First-principles data

* Ta2V4C3P3 (C2/c, no. 15): DFT-r2SCAN mean Bader basin volume V_Bader of Ta 11.4 Å3, mean Bader basin volume V_Bader of V 8.5 Å3, mean Bader basin volume V_Bader of C 11.3 Å3, mean Bader basin volume V_Bader of P 17.3 Å3
* Co2ZnIn (Pmmm): DFT-r2SCAN mean Bader basin volume V_Bader of Co 13.3 Å3, mean Bader basin volume V_Bader of Zn 12.7 Å3, mean Bader basin volume V_Bader of In 17.1 Å3
* C10H12N4O4 (P21): r2SCAN+rVV10 mean Bader basin volume V_Bader of C 7.1 Å3, mean Bader basin volume V_Bader of H 5.0 Å3, mean Bader basin volume V_Bader of O 16.3 Å3, mean Bader basin volume V_Bader of N 13.8 Å3
* TiV5Fe6 (Cmmm): DFT-r2SCAN mean Bader basin volume V_Bader of Ti 9.8 Å3, mean Bader basin volume V_Bader of V 10.8 Å3, mean Bader basin volume V_Bader of Fe 15.0 Å3
* KPbYCl6 (P-31c, no. 163): r2SCAN+rVV10 mean Bader basin volume V_Bader of K 21.8 Å3, mean Bader basin volume V_Bader of Pb 24.5 Å3, mean Bader basin volume V_Bader of Y 13.9 Å3, mean Bader basin volume V_Bader of Cl 36.2 Å3
* RaEu2NiO5 (Immm, no. 71): r2SCAN+U mean Bader basin volume V_Bader of Ra 25.9 Å3, mean Bader basin volume V_Bader of Eu 15.0 Å3, mean Bader basin volume V_Bader of Ni 8.7 Å3, mean Bader basin volume V_Bader of O 13.2 Å3
* PaRu3 (Pm-3m, no. 221): DFT-r2SCAN mean Bader basin volume V_Bader of Pa 16.8 Å3, mean Bader basin volume V_Bader of Ru 16.0 Å3
* La2Pt4Al3 (Cmce, no. 64): DFT-r2SCAN mean Bader basin volume V_Bader of La 19.9 Å3, mean Bader basin volume V_Bader of Pt 27.4 Å3, mean Bader basin volume V_Bader of Al 7.5 Å3
* TiF (P3m1, no. 156): r2SCAN+U+rVV10 mean Bader basin volume V_Bader of Ti 14.0 Å3, mean Bader basin volume V_Bader of F 13.2 Å3
* SrTiTeO6 (P-31c, no. 163): DFT-r2SCAN mean Bader basin volume V_Bader of Sr 17.7 Å3, mean Bader basin volume V_Bader of Ti 6.9 Å3, mean Bader basin volume V_Bader of Te 8.5 Å3, mean Bader basin volume V_Bader of O 15.4 Å3
* La2Mg6Ga3 (P-62m, no. 189): DFT-r2SCAN mean Bader basin volume V_Bader of La 26.9 Å3, mean Bader basin volume V_Bader of Mg 11.6 Å3, mean Bader basin volume V_Bader of Ga 45.9 Å3
* La2Ru3Ge5 (Ibam, no. 72): DFT-r2SCAN mean Bader basin volume V_Bader of La 20.5 Å3, mean Bader basin volume V_Bader of Ru 19.3 Å3, mean Bader basin volume V_Bader of Ge 17.6 Å3
* Ba2InZrO6 (Fm-3m, no. 225): DFT-r2SCAN mean Bader basin volume V_Bader of Ba 23.0 Å3, mean Bader basin volume V_Bader of In 11.0 Å3, mean Bader basin volume V_Bader of Zr 9.8 Å3, mean Bader basin volume V_Bader of O 14.0 Å3
* MgZr6Zn2 (C2/m, no. 12): DFT-r2SCAN mean Bader basin volume V_Bader of Mg 6.5 Å3, mean Bader basin volume V_Bader of Zr 22.2 Å3, mean Bader basin volume V_Bader of Zn 24.5 Å3
* Sr2Cu2Si (C2/c): DFT-r2SCAN mean Bader basin volume V_Bader of Sr 20.3 Å3, mean Bader basin volume V_Bader of Cu 22.3 Å3, mean Bader basin volume V_Bader of Si 28.6 Å3
* RuNbO4 (I4_1md, no. 109): DFT-r2SCAN mean Bader basin volume V_Bader of Ru 11.3 Å3, mean Bader basin volume V_Bader of Nb 9.1 Å3, mean Bader basin volume V_Bader of O 11.7 Å3